Q: What does DFT-LDA give for orthorhombic Be2C3 (space group #58) (remark: doubtful: it includes the strain energy of another functional's geometry)?
A: The E_f is 0.4 eV atom⁻¹.

Q: What does r2SCAN+rVV10 give for orthorhombic Y2HfO5 (space group #63) (remark: doubtful: it includes the strain energy of another functional's geometry)?
A: The E_f is -3.9 eV atom⁻¹.

Q: What does r2SCAN meta-GGA give for Ba3Nb2O2(PO4)4 (space group P-1)?
A: The E_f is -2.9 eV atom⁻¹.

Task: estimate the SCAN result for orthorhombic NiPtCuAl (space group #47) (remark: doubtful: it includes the strain energy of another functional's geometry).
Answer: E_f -0.7 eV atom⁻¹

Q: What does r2SCAN+rVV10 give for trigonal Cs3AgSn2Cl9 (space group #164)?
A: The E_f is -1.6 eV atom⁻¹.

Q: What does SevenNet-l3i5 (machine-learned potential) give for rhombohedral Pt6S7O (space group #155)?
A: The E_f is -0.2 eV atom⁻¹.

Task: estimate the r2SCAN meta-GGA result for triclinic Sr2RhIrO8 (space group #2).
Answer: E_f -1.5 eV atom⁻¹

Task: estimate the HSE06 hybrid DFT result for orthorhombic Si4CGe3 (space group #38).
Answer: E_f 0.3 eV atom⁻¹